AgFeF4 [#53] by r2SCAN+U → valence-band separation Ev1 − Ev2 within the VBM spin channel 0.05 eV
FeCo2InC [#123] by r²SCAN → volume-specific absorption cross-section σ_abs/V of a small sphere in H₂O (400–700 nm) 17 μm²/μm³, volume-specific absorption cross-section σ_abs/V of a small sphere in H₂O (700–1350 nm) 5.4 μm²/μm³
Rb2Li2SiO4 [#2], electron self-trapping by r²SCAN (remark: no self-trapped carrier was found) → polaron binding energy 0.00 eV
C14 TiFe2(0001) slab, Ti termination above 3 Fe by r²SCAN → work function φ 3.07 eV
amorphous Si81La14Al5 oxynitride with 56% N by r2SCAN+rVV10 (remark: a learned potential made the glass) → harmonic phonon specific heat at 100 K 0.182 J/g·K, harmonic phonon specific heat at 150 K 0.300 J/g·K, harmonic phonon specific heat at 200 K 0.404 J/g·K, harmonic phonon specific heat at 250 K 0.493 J/g·K, harmonic phonon specific heat at 300 K 0.567 J/g·K, harmonic phonon specific heat at 400 K 0.677 J/g·K
C9H9Br2CuN2 [C2/m] by r2SCAN+rVV10 → EFG Vzz (Cu) 1.35 ×10²¹ V/m², quadrupole asymmetry parameter for copper 0.79, modulus of the copper nuclear quadrupole coupling e²Qq/h 7.17 MHz, highest NQR transition frequency for Cu 3.95 MHz
Sr2Cu12Zn5 [#166] by r²SCAN → ε2^inter(3 eV) 6.8, ε2^inter(5 eV) 4.4
MgTiPdAu [F-43m] by r²SCAN → elastic constant C11 164 GPa, elastic constant C12 119 GPa, elastic constant C44 64.4 GPa
Fe3(P2O7)2 [#1] by r2SCAN+U → magnetisation μ0M 0.17 T
RaSrGa4O8 [Imm2] by r²SCAN → E above hull 0.0 meV/atom, atomization energy per atom 5.12 eV/atom, crystal density 5.73 g/cc, SOC-corrected formation energy -2.452 eV/atom
Tl2MnZr2Te6 [#12] by r2SCAN+rVV10 → n(Tl 6s) per atom summed over filled states 1.9, VBM-referenced center of mass of the occupied Tl 6s partial DOS -5.26 eV, n(Tl 6p) per atom summed over filled states 1.1, n(Mn 3d) per atom summed over filled states 5.4, VBM-referenced center of mass of the occupied Mn 3d partial DOS -3.41 eV, n(Zr 4d) per atom summed over filled states 2.8
Ti5N2(310) slab [#15] by r²SCAN → surface formation energy 2.45 J/m2